Calculated properties

| formula | symmetry | theory | flatness of the Wulff construction | Wulff area ratio A_{hkl}/A_total for the dominant form [%] | equilibrium morphology sphericity |
|---|---|---|---|---|---|
| Ni6O7 | P-1 | r2SCAN | 1.107 | 36 | 0.82 |